DD-r²SCANH with spin-orbit coupling gives KZn4(BO3)3 (P2/c, #13) (using the r²SCAN-relaxed structure) a calculated minimum direct band gap of 6.90 eV.
HSE06 hybrid DFT gives YWB4 (Pbam, #55) a calculated minimum direct band gap of 0.55 eV, a calculated E_g^SOC of 0.44 eV and a calculated min. direct gap (incl. SOC) of 0.56 eV.
HSE06 hybrid DFT predicts that C14H14OSe (P-1, #2) has a calculated minimum direct band gap of 4.42 eV and a calculated E_g^SOC of 4.37 eV.
HSE06 hybrid DFT predicts that Cd2SiO4 (Fddd) has a calculated minimum direct band gap of 3.32 eV.
HSE06 hybrid DFT gives Cs5GeSb2As (Pnma) a calculated minimum direct band gap of 1.06 eV, a theoretical density of 4.24 g/cm3 and an energy relative to competing phases of 9 meV atom⁻¹.
HSE06 hybrid DFT gives Sr3Se2S (P-3m1, #164) a calculated minimum direct band gap of 3.71 eV, a calculated E_g^SOC of 2.98 eV and a calculated min. direct gap (incl. SOC) of 3.61 eV.
HSE06 hybrid DFT predicts that Ca2ZrRuO6 (P21/c) has a calculated minimum direct band gap of 1.85 eV.
HSE06 hybrid DFT gives Cs2InCrCl6 (Fm-3m, #225) a calculated minimum direct band gap of 1.69 eV.
HSE06 hybrid DFT gives Cs8O3Br2 (C2/m, #12) a calculated minimum direct band gap of 2.21 eV and a calculated E_g^SOC of 2.16 eV.
r²SCAN+rVV10 gives C8H14ClN3O4S (P21, #4) a calculated minimum direct band gap of 3.23 eV.
HSE06 hybrid DFT gives CaCd2NpO6 (R3) a calculated minimum direct band gap of 3.97 eV.
HSE06 hybrid DFT gives SrCa2V2O8 (R-3, #148) a calculated minimum direct band gap of 5.39 eV and a calculated E_g^SOC of 5.32 eV.